Simulation summary

compound & symmetry & system & functional & remark & result \\
\hline
sulphotsumoite (Bi$_{3}$Te$_{2}$S) & - & CB electrons & HSE06 with spin–orbit coupling & - & Seebeck coefficient at 900 K (doping 1e+20 per cm³) -28 μV/K; Seebeck coefficient at 900 K (doping 1e+21 per cm³) -67 μV/K \\
Cd$_{3}$SeS$_{2}$ & Fdd2, #43 & V$_{\mathrm{S}}$ defect, Wyckoff position 8a (0, 0, 0.13) & HSE06 & further charges may be stable & transition level above valence band (+2/0) 1.24 eV; transition level below conduction band (+2/0) 0.65 eV \\
CdSiF6 & R-3 & -2% biaxial strain in the (10-10) plane & LDA & - & energy relative to the unstrained cell 2.332 meV/atom; mean in-plane stress, positive in tension -1.663 GPa \\
Y4PS3 & I4/mmm & - & r2SCAN & - & volume 21.6 Å³/atom \\
Co3PdAl4 & P4/mmm & - & r2SCAN & - & absorption of a small sphere in water (400 to 700 nm) 20 μm²/μm³; absorption of a small sphere in water (700 to 1350 nm) 8.3 μm²/μm³ \\
Ca$_{2}$InMoO$_{6}$ & P2$_{1}$/c, #14 & - & HSE06 & - & calculated band gap 1.92 eV \\
Fr$_{2}$KTlCl$_{6}$ & Fm$\bar{3}$m, #225 & - & r2SCAN+rVV10 & - & nearest neighbours (Tl–Cl) 2.58 Å; nearest neighbours (K–Cl) 2.93 Å; nearest neighbours (Fr–Cl) 3.90 Å \\
YCuMgSe3 & P21/m & at 300 K & r2SCAN & - & lattice thermal conductivity (a) 1.5 W/(m K); lattice thermal conductivity (b) 2.4 W/(m K); lattice thermal conductivity (c) 1.3 W/(m K) \\
Hf3S4 & Cmmm & - & r2SCAN & - & states at the Fermi level 0.40 per eV per atom \\
Sr2AgGe2Si & Fmmm & - & r2SCAN & - & shear modulus 41.9 GPa; Young's modulus 101 GPa; Poisson ratio 0.20; density 5.10 g/cm³; hydrostatic bulk modulus 54.3 GPa; universal anisotropy index 0.50 \\
La$_{2}$CoGe$_{2}$ & C2/m, #12 & - & r2SCAN & - & volume 23.7 Å³/atom \\
Zr2TiCo2Si3 & Cmc21 & +1% biaxial strain in the (001) plane & r2SCAN & - & density of states within about 0.4 eV of the Fermi level 0.740 states/eV per atom; energy relative to the unstrained cell 3.244 meV/atom; mean in-plane stress, positive in tension 3.475 GPa \\
Sr$_{3}$Ga$_{2}$N$_{4}$ & C2/c, #15 & at a temperature of 600 K & r2SCAN & - & median free path (heat carriers) 18 nm; median speed (heat carriers) 3.0 km/s; median lifetime (heat carriers) 5.5 ps \\
Zn$_{4}$BeS$_{5}$ & I$\bar{4}$m2, #119 & S$_{\mathrm{Zn}}$ defect, crystallographic site 4e at (0, 0, 0.41), synthesis conditions most favoring the defect & r2SCAN with HSE06 band edges & - & formation energy with Fermi level in mid gap 2.47 eV \\
CaMgAu$_{2}$ & P4/mmm, #123 & sheared by +1.2% between the [100] and [001] axes & vdW-DF & - & lowest optical phonon at the zone centre (negative if imaginary) 57.48 cm⁻¹ \\
Rb3Bi2ScS6 & C2/m & - & r2SCAN+rVV10 shifted to the HSE06 gap & - & refractive index at long wavelengths 2.59; electronic permittivity 6.71; refractive index at 589 nm 2.85; birefringence at long wavelengths 0.279; birefringence at 589 nm 0.422; onset of direct absorption at 1 per μm 3.11 eV \\